Formula	Space group	experiment	Method	Calculated bandgap energy [eV]
B1 F4 Na1 Ne1	Pc	-	r2SCAN	8.59
hexagonal Li3Sb	P63/mmc	band gap = 1.0 eV (α, Na3As type, thermal gap, approximate)	HSE06@PBE	0.95
LuRhH6	F-43m	-	r2SCAN	2.86
F6 Mg1 Pb2	I4/mmm	-	G0W0 with spin-orbit coupling	7.14
Cr1 F4 Mg1	Cc	-	r²SCAN+U	2.02
Ba2CrRuO6	R3m	-	r2SCAN	0.66
C1 Mo1 W1	R3m	-	r2SCAN	0.00
RuIr	P-6m2	-	LDA	0.00